Computed values

crystal & space group & functional & result \\
\hline
Na4SiO4 & Cmcm & HSE06 & unit cell volume (Z = 4) 460.1 Å³; volume per atom 12.78 Å³ \\
CdHgZn$_2$Te$_4$ & I-4, No. 82 & SCAN+rVV10 & unit cell volume 492.2 Å³; number of formula units Z 2; volume per atom 30.76 Å³ \\
RhCo$_2$ & Immm, No. 71 & PBEsol & unit cell volume 70.37 Å³; number of formula units Z 2; volume per atom 11.73 Å³ \\
matlockite-type BaBrF & P4/nmm & r²SCAN & unit cell volume (Z = 2) 153.0 Å³ \\